Calculated properties

When Mo₂Pt in I4₁/amd is calculated with r²SCAN, the convex hull distance ΔE_hull is 90 meV per atom, the cohesive energy per atom is 5.79 eV atom⁻¹, the D(EF) is 0.89 per eV per atom, the unrenormalised electronic heat capacity coefficient is 6.27 mJ/(mol K²), the density is 13.99 g/cc and the E_form (SOC) is -0.142 eV atom⁻¹.
We ran r²SCAN on TiRhPtAl in I-4m2 and found that its convex hull distance ΔE_hull is 16 meV per atom, its cohesive energy per atom is 5.92 eV atom⁻¹, its D(EF) is 0.22 per eV per atom, its unrenormalised electronic heat capacity coefficient is 2.12 mJ/(mol K²), its density is 10.7 g/cc and its E_form (SOC) is -1.062 eV atom⁻¹.
We ran r²SCAN on In₃MgZr₂ in Cmmm and found that its convex hull distance ΔE_hull is 0.0 meV per atom, its cohesive energy per atom is 3.78 eV atom⁻¹, its D(EF) is 0.39 per eV per atom, its unrenormalised electronic heat capacity coefficient is 5.52 mJ/(mol K²) and its density is 7.01 g/cc.
We ran PBEsol+DMFT on Ba₂CuO₃ in Immm (-1% uniaxial strain along [001]) and found that its electronic specific-heat coefficient γ is 1.956 mJ/(mol K²).
When Ca₂MgOSc in P4/mmm is calculated with r²SCAN, the convex hull distance ΔE_hull is 104 meV per atom, the cohesive energy per atom is 3.78 eV atom⁻¹, the D(EF) is 0.45 per eV per atom, the unrenormalised electronic heat capacity coefficient is 5.25 mJ/(mol K²) and the density is 2.42 g/cc.
When CdHg₄Li₂Mg in R3̄m is calculated with r²SCAN, the convex hull distance ΔE_hull is 3 meV per atom, the cohesive energy per atom is 1.23 eV atom⁻¹, the D(EF) is 0.25 per eV per atom, the unrenormalised electronic heat capacity coefficient is 4.80 mJ/(mol K²), the density is 9.93 g/cc and the E_form (SOC) is -0.300 eV atom⁻¹.
When GePrTi in P4/nmm is calculated with PBEsol+DMFT, the electronic specific-heat coefficient γ is 12.525 mJ/(mol K²).
We ran r²SCAN on Ga₃PtY₄ in Pmm2 and found that its convex hull distance ΔE_hull is 38 meV per atom, its cohesive energy per atom is 4.71 eV atom⁻¹, its D(EF) is 0.80 per eV per atom, its unrenormalised electronic heat capacity coefficient is 15.04 mJ/(mol K²), its density is 6.73 g/cc and its E_form (SOC) is -0.870 eV atom⁻¹.